Compound & Symmetry & Method & Result \\
\hline
C16 NiZr$_{2}$ & I4/mcm & DFT-r2SCAN & unit cell volume (12 atoms) 219.5 Å³ \\
anti-NiAs-type niobium(III) nitride & - & DFT-PBE & cell volume (4 atoms) 43.11 Å³; volume per atom 10.78 Å³ \\
GePtSn & P2$_{1}$/c & DFT-r2SCAN & unit cell volume 250.0 Å³; number of formula units Z 4 \\
Se$_{4}$SiSr$_{2}$ & Pnma & HSEsol & volume of the conventional unit cell (Z = 4) 871.4 Å³; volume per atom 31.12 Å³ \\